Simulation summary

With r2SCAN+D3(BJ), we obtain for HfZrTiSe4S2 (space group Cm, No. 8) (remark: doubtful: the cell and its end members may not have kept one structure) an energy relative to the composition-weighted average of HfZrTiS6 and HfZrTiSe6 in their Cm forms of -4.255 meV atom⁻¹.